Al<sub>3</sub>Cr [P6<sub>3</sub>/mmc] was studied in DFT-LDA (remark: another spin order may be lower), where its magnetic moment per formula unit equals 1.89 μB. Within r2SCAN+U, Ba2CoNpO6 [Fm-3m] is found to have a magnetic moment per formula unit of 4.0 μB. EuMg2Au [Cmcm] was studied in PBEsol+U (remark: another spin order may be lower), where its magnetic moment per formula unit equals 7.25 μB. Within r2SCAN meta-GGA, Fe<sub>8</sub>As [R-3] is found to have a magnetic moment per formula unit of 20.99 μB. Within r2SCAN meta-GGA, Ni<sub>3</sub>Rb<sub>2</sub>O<sub>4</sub> [R-3m] is found to have a magnetic moment per formula unit of 0.00 μB. GdCs<sub>3</sub>I<sub>6</sub> [P-31c] was studied in DFT (PBE), where its magnetic moment per formula unit equals 7.0 μB. gadolinium scandate (GdScO<sub>3</sub>) [Pnma] was studied in optB88-vdW+U (remark: other calculations of this phase find no net moment), where its magnetic moment per formula unit equals 7.0 μB. Zr6In4C3H2 [P3m1] was studied in r2SCAN meta-GGA (remark: the magnetic order is undecided), where its magnetic moment per formula unit equals 0.40 μB.